DFT results

compound & symmetry & case & method & remark & result \\
\hline
C1 Ge2 Si1 Sn4 & Amm2, no. 38 & - & r²SCAN & - & cell length a 4.125 angstrom; b 8.254 angstrom; lattice constant c 11.79 angstrom; ρ 5.459 g/cm3; mean nearest-neighbour distance 2.336 angstrom; d$_{min}$(Ge–first shell) 2.072 angstrom \\
R-13 (CClF$_{3}$) & Cmc2$_{1}$, no. 36 & under 2 GPa pressure & MACE-MPA-0+D3(BJ) (machine-learned potential) & without LO-TO splitting & ω$_{max}$(Γ) 1064 cm-1 \\
aluminum nitride (0001) contacted by niobium nitride & - & - & r2SCAN with HSE06 band edges & this method failed its lab check & electron Schottky barrier 3.26 eV; hole Schottky barrier 2.35 eV \\
BaHgSn$_{2}$Cl$_{8}$ (barium mercury tin chloride) & P$\bar{1}$, no. 2 & - & r2SCAN+rVV10 & - & formation energy per atom -1.52 eV/atom \\
SnGaF5 & C2/c & - & SOGGA & - & formation energy per atom -2.43 eV/atom \\
YAgF$_{4}$ (yttrium silver fluoride) & P4/mmm, no. 123 & holes & r2SCAN + spin-orbit coupling & The holes are so heavy that they may hop rather than move in bands, which the calculation assumes & largest ratio of power factor to scattering time at 300 K 9.0 ×10¹⁰ W/(m K² s); largest ratio of power factor to scattering time at 600 K 7.3 ×10¹⁰ W/(m K² s); largest ratio of power factor to scattering time at 900 K 6.3 ×10¹⁰ W/(m K² s) \\
CrFeP$_{2}$ (chromium iron phosphide) & Pmn2$_{1}$, no. 31 & - & r²SCAN & - & net magnetization 0.79 Bohr magnetons per atom \\
potassium fluorogermanate (K$_{2}$GeF$_{6}$) & P$\bar{3}$m1, no. 164 & substitutional strontium impurity at the potassium site (SrK) & HSE & - & ε(1+/1-) − E$_{v}$ 7.04 eV; E$_{c}$ − ε(1+/1-) 1.71 eV \\